Simulation summary

[r²SCAN+rVV10] monoclinic CeTe4Br6 in C2/m: average Bader volume of Ce = 18.7 Å3, average Bader volume of Te = 36.5 Å3, average Bader volume of Br = 38.9 Å3